orthorhombic calcium hafnate (No. 62) by r2SCAN meta-GGA -> distance to the convex hull 0.0 meV atom⁻¹, E_coh 7.05 eV per atom, crystal density 6.98 g/cc, SOC-corrected formation energy -3.652 eV per atom; vs expt.: formation enthalpy = -433 kcal/mol (298 K)
Cs3Sb2Br9 (cesium antimony bromide) (No. 164) by r2SCAN+rVV10 -> distance to the convex hull 0.0 meV atom⁻¹, E_coh 2.87 eV per atom, crystal density 4.41 g/cc, SOC-corrected formation energy -1.342 eV per atom
MgCa2RaSi2O8 (No. 147) by r2SCAN meta-GGA -> distance to the convex hull 0.0 meV atom⁻¹, E_coh 6.05 eV per atom, crystal density 4.83 g/cc, SOC-corrected formation energy -3.235 eV per atom
PuNa2RbI6 (No. 146) by r2SCAN+rVV10 -> distance to the convex hull 44 meV atom⁻¹, E_coh 3.02 eV per atom, crystal density 4.48 g/cc, SOC-corrected formation energy -1.447 eV per atom